Computed values

[PET-OMat-S (machine-learned potential)] HfTiSi₄ (Amm2, No. 38): cell volume = 184.8 Å³, number of atoms in the cell = 12
[DFT-r2SCAN] Sr₃Cu₂O₄ (Cmcm, No. 63): unit-cell volume (Z = 16) = 2144 Å³, volume per atom = 14.89 Å³
[DFT-PBEsol] AuGa₄Sb (R3̄m, No. 166): cell volume (hexagonal axes) = 388.8 Å³, number of atoms in the cell = 18
[PET-OMat-S (machine-learned potential)] FePt₃Cu₂ (Cmmm, No. 65): conventional cell volume = 334.2 Å³, number of formula units Z = 4
[optPBE-vdW] PtPdSn (C2/m, No. 12): conventional cell volume (Z = 4) = 214.6 Å³
[PBE+D3] Sr₂HgP₂ (Ibam, No. 72): conventional cell volume = 542.5 Å³, number of formula units Z = 4
[DFT-PBE] MgAg₃Ga₂ (P3̄m1, No. 164): cell volume (Z = 1) = 108.2 Å³
[DFT-r2SCAN] HfFe6Ga6 (Immm): volume of the conventional unit cell = 359.6 Å³, number of atoms in the cell = 26, volume per atom = 13.83 Å³
[DFT-r2SCAN] Y₂AlSi (Pmc2₁, No. 26): cell volume V = 187.6 Å³, number of atoms in the cell = 8
[CHGNet 0.3.0 (machine-learned potential)] GaAlN₂ (R3m, No. 160): unit cell volume (hexagonal axes) = 267.8 Å³, number of atoms in the cell = 24, volume per atom = 11.16 Å³
[DFT-r2SCAN] AlNbO4 (Cmc21): unit-cell volume (24 atoms) = 286.4 Å³
[DFT-r2SCAN] iron hemiboride (P6̄2m, No. 189): unit cell volume = 83.16 Å³, number of atoms in the cell = 9, volume per atom = 9.240 Å³
[MACE-MPA-0 (machine-learned potential)] B2AsSb (R3m): unit cell volume (hexagonal axes, 24 atoms) = 389.0 Å³, volume per atom = 16.21 Å³
[DFT-PBEsol] diantimony triselenide (P2₁/m, No. 11): volume of the unit cell = 284.3 Å³, number of atoms in the cell = 10
[DFT (LDA)] Al2AgCu (P-6m2): unit cell volume (4 atoms) = 57.17 Å³
[DFT (LDA)] Fe₅Co₃ (Im3̄m, No. 229): volume of the unit cell (16 atoms) = 169.8 Å³